Task: estimate the DFT-r2SCAN result for triclinic B2Mg2O5 (10-1) (terminated by O over Mg).
Answer: out-of-plane displacement of outer oxygen atoms (positive away from the slab centre) 0.06 Å

Q: What does r2SCAN+rVV10 give for C6H6IKO4S (P21/c)?
A: The m_e* along c is 3.3 m_e and the electron effective mass along the b axis is 5.2 m_e.

Q: What does HISS give for AlB2-type B2Mn (strained +2.25% in shear between [1-100] and [0001])?
A: The computed electronic band gap is 0.00 eV.
As measured, unstrained B2Mn (P6/mmm) has a band gap of 0 eV (a metal, no gap).

Task: estimate the DFT-r2SCAN result for AuLaMgP2 (P3m1).
Answer: piezoelectric stress coefficient e_33 maximized over crystal orientation 1.10 C m⁻², largest longitudinal piezoelectric charge coefficient 9.6 pC/N, max. shear d coefficient 15.8 pC/N, magnitude of the hydrostatic piezoelectric coefficient d_h 6.5 pC/N, maximum g_33 over all directions 42.7 mV m/N and largest electromechanical coupling k_t² 4.2 %

Q: What does r2SCAN+U give for CoCuO7V2 (P1)?
A: The modulus of elasticity in shear is 36.6 GPa, the Young's modulus E is 97.5 GPa, the Poisson's ratio σ is 0.33, the theoretical density is 4.26 g/cm³, the B is 81.1 GPa and the elastic anisotropy index Aᵁ is 1.6.

Q: What does DFT-r2SCAN give for Al2NbTi9 (P4/mmm)?
A: The n(Ti 3d) per atom summed over filled states is 2.9, the barycentre of the filled part of the Ti 3d band referenced to the Fermi energy is -1.28 eV, the n(Nb 4d) per atom summed over filled states is 4.5, the barycentre of the filled part of the Nb 4d band referenced to the Fermi energy is -1.74 eV, the n(Al 3p) per atom summed over filled states is 2.7 and the barycentre of the filled part of the Al 3p band referenced to the Fermi energy is -2.46 eV.

Task: estimate the r2SCAN+rVV10 result for AsBrPo (P3m1).
Answer: ⟨q_Bader⟩(As) 0.23 e, ⟨q_Bader⟩(Po) 0.29 e and ⟨q_Bader⟩(Br) -0.52 e

Task: estimate the DFT-r2SCAN result for GeTaTi (Fmmm).
Answer: room-temperature resistivity 33.7 micro-ohm cm

Q: What does r2SCAN+rVV10 give for CaTe4Y3 (Pm-3m)?
A: The mean atomic volume is 29.4 A^3/atom.

Q: What does DFT-HSE06 give for B4PAs2Sb (R3m)?
A: The formation energy from the elements is -0.02 eV atom⁻¹.

Q: What does DFT-r2SCAN give for AcAlO6Ru (P-31c)?
A: The energy above the convex hull is 26 meV per atom, the atomisation energy per atom is 5.79 eV atom⁻¹, the theoretical density is 6.31 g/cm³ and the formation energy with SOC is -2.401 eV atom⁻¹.

Q: What does DFT (LDA) give for Ag5Zn (P4/mmm) (remark: doubtful: it includes the strain energy of another functional's geometry)?
A: The formation energy from the elements is 0.00 eV atom⁻¹.

Q: What does DFT-r2SCAN give for Ag4Al7 (P1)?
A: The single-crystal elastic constant C44 is 41.1 GPa, the single-crystal elastic constant C55 is 31.0 GPa, the single-crystal elastic constant C66 is 34.6 GPa, the single-crystal elastic constant C14 is 3.9 GPa, the single-crystal elastic constant C15 is 9.9 GPa and the single-crystal elastic constant C16 is -9.0 GPa.

Task: estimate the r2SCAN+rVV10 result for Br4CeCl2Cs2 (C2/m) (calculated at 300 K).
Answer: cubic force at classical thermal amplitudes (% of harmonic) 25, four-phonon percentage of the total scattering rate of heat-carrying phonons 28 and percent of lattice heat conduction due to interband phonon tunneling 29

Q: What does DFT-HSE06 give for Ni2TiWZn2 (P-3m1)?
A: The lowest zone-center optical phonon frequency (negative if imaginary) is 102.2 cm^-1.

Task: estimate the r2SCAN+rVV10 result for C2H3K2O5P (P21/c).
Answer: vibrational free energy F_vib at T = 50 K 141 meV per atom, vibrational free energy F_vib at T = 100 K 139 meV per atom, vibrational free energy F_vib at T = 200 K 130 meV per atom, vibrational free energy F_vib at T = 298 K 116 meV per atom, vibrational free energy F_vib at T = 600 K 45 meV per atom and vibrational free energy F_vib at T = 1000 K -94 meV per atom